Simulation summary

Crystal, Space group, Theory, Result
Ru3Sn, P4/mmm, DFT (r2SCAN), unit cell volume 60.32 Å³; number of formula units Z 1
(H3O)Zr2(PO4)3, C2, DFT (r2SCAN), unit cell volume 1061 Å³; number of formula units Z 4; volume per atom 12.63 Å³
Cd2Mg2SSe3, P3m1, DFT (LDA), unit cell volume 202.7 Å³; number of atoms in the cell 8
Ta2TiCr3P3, Amm2, DFT (PBEsol), unit cell volume (Z = 2) 229.9 Å³
ScAgCdP2, P3m1, DFT (PBEsol), unit cell volume 93.62 Å³; number of atoms in the cell 5
Sr2CaFeSi4O12, C2, DFT (r2SCAN), unit cell volume 494.4 Å³; number of formula units Z 2
In2GaAl3Sb6, P3m1, PET-OMat-S (machine-learned potential), unit cell volume (Z = 1) 387.0 Å³
Cu3Ni4ZrO12, Im-3, DFT (r2SCAN), unit cell volume (Z = 2) 362.4 Å³; volume per atom 9.060 Å³
RbAsCl3F, P1, hybrid DFT (HSE06), unit cell volume (Z = 1) 193.1 Å³
Ti7Al, P4/mmm, DFT (PBEsol), unit cell volume (Z = 1) 131.5 Å³
Na2ThF6, P-62m, SevenNet-0 (machine-learned potential), unit cell volume (9 atoms) 122.6 Å³
TlGaSSe, P3m1, PET-OMAD-S+D3(BJ) (machine-learned potential), unit cell volume (8 atoms) 194.2 Å³
Li5V3O8, C2/m, r2SCAN+U, unit cell volume (Z = 2) 273.0 Å³; volume per atom 8.530 Å³
defect chalcopyrite HgIn2Se4, -, hybrid DFT (HSE06), unit cell volume (14 atoms) 413.8 Å³; volume per atom 29.56 Å³
Ag2HgSiS3Te, Cm, hybrid DFT (HSE06), unit cell volume 393.7 Å³; number of atoms in the cell 16
CsNiH, Cmcm, DFT (PBEsol), unit cell volume (Z = 4) 263.3 Å³; volume per atom 21.94 Å³